Task: estimate the r2SCAN result for orthorhombic MnLaN2 [Pmmn].
Answer: single-axis rms displacement u_rms (La, 298 K) 0.064 Å, single-axis rms displacement u_rms (Mn, 298 K) 0.064 Å and single-axis rms displacement u_rms (N, 298 K) 0.077 Å

Task: estimate the r2SCAN result for monoclinic Pt4Mg7Y3 [C2/m].
Answer: Y 4d projected DOS at the Fermi level (states/eV per Y atom) 0.99 and Pt 5d projected DOS at the Fermi level (states/eV per Pt atom) 0.17

Task: estimate the r2SCAN+rVV10 result for F-43m GaP(110) on I-42d CuInS2(110).
Answer: work of separation per unit interface area 1.64 J/m^2, smallest atom-to-atom distance between the two slabs 2.24 Å and interfacial dipole shift 0.01 eV

Q: What does r2SCAN give for Y2H2S [P-3m1]?
A: The maximum ρλ over the transport axes is 31.7 ×10⁻¹⁶ Ω m².